Calculated properties

- Sn₄Pd₂Mg₅ (space group Pbam, #55): DFT-r2SCAN field gradient Vzz (Pd) -3.37 ×10²¹ V/m², field gradient's asymmetry (Pd) 0.21, quadrupole coupling size (Pd) 53.8 MHz, highest NQR line (Pd) 16.0 MHz
- In₃CsCl₈ (space group P3̄m1, #164): r2SCAN+rVV10 field gradient Vzz (Cs) -8.30 ×10²¹ V/m², field gradient's asymmetry (Cs) 0.00, quadrupole coupling size (Cs) 0.688 MHz, highest NQR line (Cs) 0.147 MHz
- PdLaCsO₃ (space group C2/m, #12): DFT-r2SCAN field gradient Vzz (Cs) -12.3 ×10²¹ V/m², field gradient's asymmetry (Cs) 0.25, quadrupole coupling size (Cs) 1.02 MHz, highest NQR line (Cs) 0.218 MHz, field gradient Vzz (La) 6.18 ×10²¹ V/m², field gradient's asymmetry (La) 0.60
- In₅CoPr (space group P4/mmm, #123): DFT-r2SCAN field gradient Vzz (Co) -0.15 ×10²¹ V/m², field gradient's asymmetry (Co) 0.00, quadrupole coupling size (Co) 1.57 MHz, highest NQR line (Co) 0.336 MHz
- FrRb2Ag3As2 (space group R-3m): r2SCAN+rVV10 field gradient Vzz (Ag) -19.8 ×10²¹ V/m², field gradient's asymmetry (Ag) 0.09, field gradient Vzz (As) 3.88 ×10²¹ V/m², field gradient's asymmetry (As) 0.00, quadrupole coupling size (As) 29.2 MHz, highest NQR line (As) 14.6 MHz
- Nb₄Ta₂C₃P₃ (space group C2/c, #15): DFT-r2SCAN field gradient Vzz (Ta) 2.05 ×10²¹ V/m², field gradient's asymmetry (Ta) 0.36, quadrupole coupling size (Ta) 157 MHz, highest NQR line (Ta) 33.3 MHz
- Au₂IrCoLa₆ (space group P2₁/c, #14): DFT-r2SCAN field gradient Vzz (Co) 4.61 ×10²¹ V/m², field gradient's asymmetry (Co) 0.99, quadrupole coupling size (Co) 46.8 MHz, highest NQR line (Co) 8.96 MHz
- LiMnInCl6 (space group P42nm): r2SCAN+U field gradient Vzz (Li) 0.031 ×10²¹ V/m², field gradient's asymmetry (Li) 0.97, quadrupole coupling size (Li) 0.030 MHz, highest NQR line (Li) 0.017 MHz, field gradient Vzz (Mn) 1.52 ×10²¹ V/m², field gradient's asymmetry (Mn) 0.59
- Zn₂Pt₈Nb (space group C2/m, #12): DFT-r2SCAN field gradient Vzz (Nb) -1.70 ×10²¹ V/m², field gradient's asymmetry (Nb) 0.54, quadrupole coupling size (Nb) 13.2 MHz, highest NQR line (Nb) 2.14 MHz, field gradient Vzz (Zn) -2.19 ×10²¹ V/m², field gradient's asymmetry (Zn) 0.36
- In₃ZnLa (space group I4̄m2, #119): DFT-r2SCAN field gradient Vzz (La) 4.64 ×10²¹ V/m², field gradient's asymmetry (La) 0.00, quadrupole coupling size (La) 23.1 MHz, highest NQR line (La) 4.95 MHz, field gradient Vzz (Zn) -3.69 ×10²¹ V/m², field gradient's asymmetry (Zn) 0.00
- CsCrP2Se4S3 (space group C2): r2SCAN+rVV10 field gradient Vzz (Cs) 6.26 ×10²¹ V/m², field gradient's asymmetry (Cs) 0.68, quadrupole coupling size (Cs) 0.519 MHz, highest NQR line (Cs) 0.106 MHz, field gradient Vzz (Cr) 0.22 ×10²¹ V/m², field gradient's asymmetry (Cr) 0.92
- V₁₂Ge₃Sb (space group Pmmm, #47): DFT-r2SCAN field gradient Vzz (Sb) 2.53 ×10²¹ V/m², field gradient's asymmetry (Sb) 0.25, quadrupole coupling size (Sb) 33.2 MHz, highest NQR line (Sb) 9.82 MHz